Pb$_{3}$Ge$_{5}$ [R3m]; mBEEF; near-Fermi-level density of states (DOS, window half-width ≈ 0.2 eV): 0.347 states/eV per atom
CaNiCuSi$_{2}$ [I-4m2]; DFT (PBEsol); near-Fermi-level density of states (DOS, window half-width ≈ 0.2 eV): 0.499 states/eV per atom; G$_{Hill}$: 58.51 GPa; Young's modulus (Voigt–Reuss–Hill average): 149.4 GPa; elastic stiffness c11: 196.8 GPa; elastic stiffness c12: 49.41 GPa; elastic stiffness c13: 81.33 GPa
ZrSi$_{2}$ [Cmmm]; mBEEF; near-Fermi-level density of states (DOS, window half-width ≈ 0.2 eV): 0.282 states/eV per atom; ΔE relative to Cmcm: 106.1 meV atom⁻¹
ordered Ti$_{0.2}$Hf$_{0.8}$ [R-3m]; hybrid DFT (HSE06); near-Fermi-level density of states (DOS, window half-width ≈ 0.2 eV): 0.724 states/eV per atom; spin polarization near E$_{F}$: -22.09 %; largest on-site spin moment: 1.747 μ_B